First-principles data

Within r2SCAN+rVV10, SnAuAgBaSe₄ (space group C2, #5) is found to have a calculated least direct gap with spin-orbit coupling of 0.55 eV.
IrF3 (space group R-3c) was studied in DFT-r2SCAN, where its calculated least direct gap with spin-orbit coupling equals 1.69 eV.
Within r2SCAN+rVV10, Bi₂Ba₂Se₅ (space group Ima2, #46) is found to have a calculated least direct gap with spin-orbit coupling of 0.19 eV.